Simulation summary

## MgCo5Ga4 in P4/mmm, No. 123
r²SCAN results
V/N: 12.1 Å^3/atom

## Li4ZnN2 in R-3m, No. 166
GGA-PBEsol results
effective mass of electrons: 0.63 mₑ

## scheelite ZrGeO4
PBE+D3 results
orientation-averaged shear modulus G: 87.8 GPa
Young's modulus (isotropic average): 231 GPa
isotropic Poisson ratio ν: 0.318
elastic constant C11: 393 GPa
elastic constant C12: 166 GPa
elastic constant C13: 128 GPa

## Ni3Ge2 in Pnma, No. 62
r²SCAN results
V/N: 12.5 Å^3/atom

## YFe in P63/mmc, No. 194
r2SCAN+rVV10 results
remark: metallic, and in good metals electrons carry most of the heat
K/G: 2.44
longitudinal sound velocity vL: 4.22 km s⁻¹
sound velocity vT (shear mode): 2.17 km s⁻¹
mean acoustic wave velocity: 2.43 km s⁻¹
θD: 255 K
minimum lattice thermal conductivity: 0.59 W/m-K

## PbSi5C6 in C222
HLE16 results
effective mass of electrons: 0.40 mₑ

## SrNiUS4 in P21/m, No. 11
r²SCAN results
3d orbital population per Ni atom (occupied states): 8.7
centroid of the occupied Ni 3d PDOS (EF = 0): -2.02 eV
6d orbital population per U atom (occupied states): 2.5
5f orbital population per U atom (occupied states): 2.9
centroid of the occupied U 5f PDOS (EF = 0): -0.86 eV
3p orbital population per S atom (occupied states): 4.7

## Ca5Ge3O11 in P-1, No. 2, Li at the Ca position (Li(Ca)), 2i position, fractional coordinates 0.07, 0.45, 0.75
DD-RSH-CAM results
charge-state transition level (+1/0) referenced to the VBM: 2.02 eV
charge-state transition level (+1/0) under the CBM: 5.13 eV
charge-state transition level (0/-1) referenced to the VBM: 2.52 eV
charge-state transition level (0/-1) under the CBM: 4.63 eV

## TaSe2 in R-3m, No. 166, (01-111) surface, Se termination above Se, Ta and Se
r2SCAN+rVV10 results
shift of the outer Se atoms toward the vacuum, relative to the slab midplane: -0.45 Å

## C22H14 in P21, B on C's site, site 2a at 0.18 0.66 0.23, in equilibrium with the phases into which the crystal would decompose
r2SCAN+rVV10 with HSE06 band edges results
charge-state +1 formation energy (EF at the VB maximum): 2.37 eV
charge-state 0 formation energy (EF at the VB maximum): 1.68 eV
charge-state -1 formation energy (EF at the VB maximum): 2.81 eV

## C, Sb migration by the interstitial mechanism, diamond-cubic, charge +1, unpaired electrons: 2
HSE06 results
remark: The final single points moved r2SCAN's barrier by +0.16 eV, so it depends on the k-points, or on which electronic state a run finds; If the spin changes on the way, to 0 unpaired electrons, the barrier in r2SCAN could be as low as 5.20 eV; If the spin changes on the way, to 0 unpaired electrons, the barrier in HSE06 could be as low as 5.27 eV; In earlier runs, with structures that HSE06 relaxed itself, its barrier was 6.43 eV, so r2SCAN's may not suit this or the later methods
3D migration barrier: 6.59 eV

## RbSe in Immm, No. 71, with the lattice vectors of KSe
GW (G₀W₀@PBEsol) results
calculated band gap: 3.04 eV

## NbMo2Se4Te2 in P-6m2, +1.6% uniaxial strain along [11-20], other dimensions held
r2SCAN+D3(BJ) results
density of states N(E) averaged over approximately EF ± 0.2 eV: 0.278 states/eV per atom
spin polarization near EF: -3.12 %
largest on-site spin moment: 0.392 Bohr magnetons
elastic strain energy: 2.012 meV/atom
axial stress under uniaxial loading (tensile positive): 1.563 GPa

## LiGdAg3Ir3(SO4)8 in P-1, No. 2, (100) surface
r²SCAN results
specific surface energy: 0.63 J m⁻²

## ScZr6N8 in Fm-3m, No. 225
r²SCAN results
minimum principal-axis plasma energy ħω_p,min: 5.44 eV
second-largest principal plasma energy ħω_p as a fraction of the largest: 1
solar-weighted absorptance of a planar surface: 47 %
luminous transmittance in daylight (10 nm film): 78 %
localized surface plasmon resonance quality factor −ε1/ε2 at 633 nm: 0.00
R(633 nm): 18 %

## Dy2O3 in Ia-3, No. 206, Nb at the Dy position (Nb(Dy))
the study of a defect in HSE06 (with r2SCAN's lattice and size correction) results
remark: 4f levels left out
HSE06 donor ionization energy: 1.21 eV
defect acceptor charge transition level (CTL) relative to EV from the HSE06 hybrid functional: 4.86 eV
min(ET − EV, EC − ET) for the deepest defect level in HSE06: 2.17 eV